According to r2SCAN+rVV10, NaCePdSe₃ (space group P2₁/m) has a selenium 4p band centre (filled states only, Fermi level at zero) of -2.65 eV.

At the HSE06 level, ditellurium pentoxide (Te₂O₅) (space group C2/c) shows a HSE06 BTE lattice thermal conductivity κ_L in the best-conducting direction at 300 K of 8.96 W/m·K.

According to r2SCAN+rVV10, BiPt₂Te₃ (space group P3̄m1) has a bare Drude plasma energy of 4.61 eV, a lowest unscreened intraband plasma energy over electric-field directions of 3.89 eV, a lowest volume plasmon energy E_p of 18.37 eV, a negative of the ratio of the real to the imaginary part of the permittivity at 633 nm of 0.12, a solar-weighted absorptance of an optically thick sample of 36 % and a T_vis of a 10 nm film of 21 %.

At the r²SCAN level, palladium diselenide (PdSe₂) (space group Pnnm) shows a Se–Se nearest-neighbor distance of 2.40 angstrom and a distance between the nearest palladium and selenium atoms of 2.56 angstrom.